compound & symmetry & functional & result \\
\hline
Al2SnTe & I-42d & r²SCAN+rVV10 and r²SCAN & Fröhlich polaron coupling constant for holes 0.232; hole-polaron binding energy E$_{b}$ 7.4 meV; mean LO phonon frequency ω$_{LO}$ 32 meV \\
triclinic C$_{6}$H$_{12}$FeN$_{8}$O$_{8}$ & P-1 & r²SCAN+rVV10 and r²SCAN & Fröhlich polaron coupling constant for holes 2.95; hole-polaron binding energy E$_{b}$ 179 meV \\
tetragonal CuAgLa$_{2}$O$_{2}$Te$_{2}$ & P-4m2 & r²SCAN & Fröhlich polaron coupling constant for holes 1.52; hole-polaron binding energy E$_{b}$ 49 meV; h⁺ polaron eff. mass 0.77 m_e; mean LO phonon frequency ω$_{LO}$ 32 meV \\
trigonal boron monoselenide & P-3m1 & r²SCAN+rVV10 and r²SCAN & Fröhlich polaron coupling constant for holes 0.099; hole-polaron binding energy E$_{b}$ 6.9 meV; h⁺ polaron eff. mass 0.60 m_e; mean LO phonon frequency ω$_{LO}$ 70 meV \\